Calculated properties

Task: estimate the r2SCAN with HSE06 band edges result for Mn on W's site in WSb2O6 (P-1) (site 2i at 0.23 0.27 0.01) (remark: further charges may be stable).
Answer: emission width at 300 K (hole capture at charge -3) 0.55 eV

Task: estimate the r²SCAN result for NdNi5Sn (P63/mmc).
Answer: largest spin moment within a sphere without 4f moments 0.55 μB

Q: What does PET-OMAD-S (machine-learned potential) give for SnPb3MgSe5 (R3m)?
A: The elastic constant C44 is 39.81 GPa, the Poisson's ratio (Hill average) is 0.291, the longitudinal speed of sound in a polycrystal is 3.390 km/s, the transverse speed of sound in a polycrystal is 1.841 km/s and the elastic Debye temperature is 205.5 K.

Task: estimate the r²SCAN result for MgTa5C6 (C2/m).
Answer: plasma frequency 5.19 eV, rms Fermi velocity 7.15 ×10⁵ m/s, resistivity times mean free path 13.4 ×10⁻¹⁶ Ω m², lowest plasma frequency 4.81 eV, highest plasma frequency 5.85 eV and resistivity times mean free path along best axis 10.9 ×10⁻¹⁶ Ω m²

Q: What does r2SCAN+U give for CrRaF4 (I4/mcm)?
A: The Curie Weiss temperature is -0.90 K.

Q: What does r2SCAN + SOC give for electrons in MgZn2WN4 (I-42m)?
A: The Seebeck coefficient at 300 K (doping 1e+18 per cm³) is -458 μV/K, the Seebeck coefficient at 300 K (doping 1e+19 per cm³) is -264 μV/K, the Seebeck coefficient at 300 K (doping 1e+20 per cm³) is -102 μV/K and the Seebeck coefficient at 300 K (doping 1e+21 per cm³) is -43 μV/K.

Q: What does r²SCAN give for YZrRu2 (P4/mmm)?
A: The resistivity times mean free path along worst axis is 13.2 ×10⁻¹⁶ Ω m².

Task: estimate the r²SCAN result for AlInAu2Pd2Hf2 (P-4m2).
Answer: volume 17.6 Å³/atom

Task: estimate the r2SCAN with HSE06 band edges result for a N-on-Al antisite defect (N_{Al}) in AlGa3N4 (Pm).
Answer: zero phonon line (hole capture at charge 0) 1.98 eV, relaxation energy (hole capture at charge 0) 0.52 eV, mean phonon energy (hole capture at charge 0) 65 meV, lower bound on the Huang Rhys factor (hole capture at charge 0) 8.1, classical barrier to nonradiative capture (hole capture at charge 0) 1.02 eV and emission peak if radiative (hole capture at charge 0) 1.46 eV

Q: What does r²SCAN give for In3Te2 (R-3m)?
A: The phonon-limited resistivity at 300 K is 31.7 μΩ cm.

Task: estimate the r²SCAN result for Ru3Th7 (P63mc).
Answer: mean Bader basin volume (Th) 27.7 Å³ and mean Bader basin volume (Ru) 25.6 Å³

Task: estimate the r²SCAN result for LaYIn6 (P-6m2).
Answer: resistivity times mean free path along worst axis 29.2 ×10⁻¹⁶ Ω m²

Q: What does r2SCAN+U give for VLiRb2Cl6 (C2/m)?
A: The net moment is 0.20 μB/atom.

Q: What does r²SCAN give for Al10Ni2Ca (Cmcm)?
A: The plasma frequency is 3.78 eV, the rms Fermi velocity is 4.81 ×10⁵ m/s, the resistivity times mean free path is 18.0 ×10⁻¹⁶ Ω m², the lowest plasma frequency is 2.83 eV, the highest plasma frequency is 4.31 eV and the resistivity times mean free path along best axis is 14.1 ×10⁻¹⁶ Ω m².

Q: What does r2SCAN+rVV10 give for SrRbSb (Pnma)?
A: The field gradient Vzz (Rb) is 2.40 ×10²¹ V/m², the field gradient's asymmetry (Rb) is 0.76, the quadrupole coupling size (Rb) is 7.74 MHz, the highest NQR line (Rb) is 4.22 MHz, the field gradient Vzz (Sr) is 2.32 ×10²¹ V/m² and the field gradient's asymmetry (Sr) is 0.38.

Q: What does HSEsol give for Th4CN3 (Pm-3m)?
A: The net moment is 0.00 μB/atom.

Q: What does r²SCAN give for RuV3S6 (P6322)?
A: The bulk modulus is 80 GPa.

Q: What does r²SCAN give for In3PtY10 (P63/mmc)?
A: The nearest neighbours (Y–Pt) is 2.82 Å and the nearest neighbours (Y–In) is 3.18 Å.

Task: estimate the GGA-PBEsol result for Ta2NiAl3 (P63/mmc) (at 20 GPa).
Answer: resistivity from phonons at 300 K (in the basal plane) 23.33 μΩ cm, resistivity from phonons at 300 K (along c) 5.965 μΩ cm, electron-phonon coupling constant λ 0.110 and electrons' mean free path at 300 K 19.94 nm

Q: What does r²SCAN give for LiBeH3 (P-1)?
A: The energy of formation is -0.28 eV/atom.

Q: What does r²SCAN give for Rh2Sm3 (R-3)?
A: The mean Bader basin volume (Sm) is 21.8 Å³ and the mean Bader basin volume (Rh) is 28.3 Å³.

Q: What does r²SCAN give for MgPtIn5 (P4/mmm)?
A: The field gradient Vzz (Mg) is 0.72 ×10²¹ V/m², the field gradient's asymmetry (Mg) is 0.00, the quadrupole coupling size (Mg) is 3.44 MHz and the highest NQR line (Mg) is 1.03 MHz.

Q: What does r²SCAN give for NbNd2KO6 (P21/c)?
A: The density is 5.56 g/cm³ and the energy above competing phases is 92 meV/atom.

Task: estimate the HSE result for Ca2Fr3H7 (I4/mmm).
Answer: calculated least direct gap 3.75 eV, calculated band gap with spin-orbit coupling 3.70 eV and calculated least direct gap with spin-orbit coupling 3.70 eV

Task: estimate the LDA+U result for rhombohedral lanthanum iron oxide.
Answer: calculated band gap 0.73 eV

Q: What does r²SCAN give for Pd4La2AsP3 (P-4m2)?
A: The electrons per atom (filled shells, As 4s) is 1.6, the band centre from the Fermi level (filled shells, As 4s) is -11.49 eV, the electrons per atom (filled shells, As 4p) is 3.4, the band centre from the Fermi level (filled shells, As 4p) is -4.17 eV, the electrons per atom (filled shells, P 3p) is 3.6 and the band centre from the Fermi level (filled shells, P 3p) is -3.93 eV.

Task: estimate the r²SCAN result for Al incorporated on the Zr sublattice complexed with C incorporated on the O sublattice (Al_{Zr}–C_{O}) in monoclinic zirconium(IV) oxide (remark: the host may rearrange around Al_Zr–C_O(+5); Al_Zr–C_O(+5) may not be converged; C_O(+6) may not be converged).
Answer: binding energy (positive if they attract) (Al_Zr(-1) + C_O(+6) → Al_Zr–C_O(+5)) 2.57 eV

Task: estimate the r²SCAN result for Al3Ru4Ta (Im-3m).
Answer: net moment 0.00 μB/atom

Q: What does r2SCAN+U give for LaMnCrO6 (P-31c)?
A: The bulk over shear modulus is 2.84, the longitudinal sound speed is 6.62 km/s, the transverse sound speed is 3.24 km/s, the mean sound speed is 3.64 km/s, the Debye temperature is 471 K and the minimum lattice thermal conductivity is 1.4 W/(m K).

Q: What does r2SCAN + SOC give for Al4InCuSe8 (C2)?
A: The valence spin splitting is 0.00 meV, the valence spin splitting coefficient α is 0.13 eV Å, the conduction spin splitting is 0.00 meV and the conduction spin splitting coefficient α is 0.13 eV Å.

Q: What does r2SCAN+rVV10 give for C14H11Cl2NO (Cc)?
A: The volume is 10.4 Å³/atom.

Task: estimate the r²SCAN result for PdGe13Si17P (P1).
Answer: states at the Fermi level 0.14 per eV per atom